Simulation summary

## Sc2Co2Ga3 (space group C2/m, #12)
r2SCAN results
log-log slope of magnetic moment versus volume: 9.20
bulk modulus of elasticity: 111 GPa

## TaV6W5 (space group Immm, #71)
r2SCAN results
N_5d(EF) of Ta in states/(eV·Ta atom): 1.00
N_3d(EF) of V in states/(eV·V atom): 1.01
N_5d(EF) of W in states/(eV·W atom): 0.60

## MgBe2N2 (space group P-3m1)
HSE06 results
calculated E_gap: 5.40 eV

## LiHfPtIn (space group F-43m, #216)
HSE06 results
calculated E_gap: 1.40 eV

## Tl2AgF6 (space group P42/mnm, #136)
r2SCAN results
number of 2p electrons per fluorine atom in filled states: 5.6
F 2p-band center vs. EF (occupied states): -4.96 eV

## Hf2InN (space group R-3m, #166)
r2SCAN results
plasma frequency: 4.25 eV
square root of the mean-square Fermi velocity: 5.82 ×10⁵ m/s
product of electrical resistivity ρ and carrier mean free path λ: 16.9 ×10⁻¹⁶ Ω m²
smallest principal plasma frequency: 4.14 eV
maximum plasma energy ħω_p: 4.30 eV
ρλ along the most favorable axis: 16.6 ×10⁻¹⁶ Ω m²

## Nb5Ga13 (space group Cmmm)
r2SCAN + SOC results
remark: The undoped crystal's own electrons and holes change the coefficient by 10 μV/K or more up to 10²¹ per cm³ at 300 K, up to 10²¹ at 600 K and up to 10²¹ at 900 K, and the second set's often at heavier doping and lower temperature too. Those values hang on the overlap, and on giving electrons and holes the same relaxation time. HSE06 gives these bands no gap
intrinsic Seebeck coefficient at 300 K: 11 uV/K
intrinsic Seebeck coefficient at 600 K: 22 uV/K
intrinsic Seebeck coefficient at 900 K: 32 uV/K

## MgCN2 (space group P63/mmc, #194), Mg vacancy
HSE06 results
remark: further charges may be stable
double acceptor level (-/2-) above Ev: 0.94 eV
double acceptor level (-/2-) below Ec: 4.03 eV

## CsPb3Br7 (space group C2/m, #12)
r2SCAN+rVV10 results
calculated E_gap: 2.87 eV

## La4PdIn (space group F-43m, #216)
r2SCAN results
number of electrons per f.u. not assigned to any atom: 0.03

## Sr2Co2O5 (space group Cm, #8)
r2SCAN+U results
single-crystal elastic constant C44: 34.4 GPa
single-crystal elastic constant C55: 32.1 GPa
single-crystal elastic constant C66: 47.1 GPa
single-crystal elastic constant C15: -10.6 GPa
single-crystal elastic constant C25: -1.5 GPa
single-crystal elastic constant C35: -2.4 GPa

## AlSn3Sb3 (space group P-3m1, #164)
r2SCAN+rVV10 results
net magnetization: 0.00 μB per atom

## Hf3S (space group Cmcm, #63)
r2SCAN results
calculated E_gap: 0.00 eV

## HfN(100)–single-layer MoSe2 interface
r2SCAN+rVV10 with HSE06 band edges results
remark: this method failed a lab check: a barrier's change between two contacts, against spectra
n-type barrier height: 0.461 eV
p-type barrier height: 1.34 eV

## YRh2NiB (space group P4/mmm, #123)
PBEsol results
elastic modulus C33: 325.5 GPa
elastic modulus C44: 64.50 GPa
νH: 0.305
vL (polycrystal): 5.870 km s⁻¹
aggregate shear-wave velocity VS: 3.110 km s⁻¹
θD from elastic constants: 433.1 K

## WSe2 (space group P-6m2, #187)
r2SCAN+rVV10 and r2SCAN results
wavenumber of the most intense infrared band: 248 cm-1
integrated intensity of the strongest infrared absorption band: 18.9 km/mol
total infrared absorption intensity: 28.9 km/mol
highest polar LO phonon frequency: 310 cm-1

## SnGe3O8 (space group Immm, #71), negative charge carriers (e⁻)
PBEsol on HSE06 bands results
total DOS mass md* at T = 300 K: 0.26 m_0
effective DOS at 300 K: 0.33 ×10¹⁹ per cm³
S (model, 1e18 cm⁻³, 300 K): -270 uV/K
modelled peak thermoelectric power factor at 300 K: 4.5 μW/(cm K²)
optical dielectric constant: 4.00
low-frequency dielectric constant ε(0): 16.1

## Fe(110) on LiTaO3(10−10) (lithium niobate structure)
r2SCAN+rVV10 results
remark: this method failed a lab check: a work of adhesion's change between two substrates
work of separation: 1.59 J/m^2
W_adh (upper limit 2 × metal surface energy): 1.59 J/m^2
angle of contact: 116 °

## beta-SrCN2, negative charge carriers (e⁻)
r2SCAN + SOC results
maximum power factor divided by relaxation time at 300 K: 3.3 ×10¹⁰ W/(m K² s)
maximum power factor divided by relaxation time at 600 K: 9.0 ×10¹⁰ W/(m K² s)
maximum power factor divided by relaxation time at 900 K: 16 ×10¹⁰ W/(m K² s)

## CoPtO2 (space group R-3m), O migration by the interstitial mechanism, path: the easiest
r2SCAN+U on a learned potential's paths results
migration energy barrier: 1.41 eV

## LiGd2RuO6 (space group P21/c, #14)
r2SCAN results
average volume per atom: 11.5 Å^3/atom

## (110)-oriented TiTa8 surface (space group I4/mmm, #139), d_slab = 13.9 Å
PBEsol results
surface energy γ: 2.57 J/m^2

## CsNaGa2H8 (space group R-3)
r2SCAN results
remark: without LO-TO splitting
maximum zone-center phonon frequency (no LO-TO splitting): 1873 cm-1

## ZnCdC2N4 (space group R-3m, #166), SL with (m, n) = (1, 1)
PBEsol results
elastic modulus C44: 10.67 GPa
50th-percentile optical transition energy: 6.532 eV
νH: 0.397
vL (polycrystal): 5.556 km s⁻¹
aggregate shear-wave velocity VS: 2.292 km s⁻¹
θD from elastic constants: 339.3 K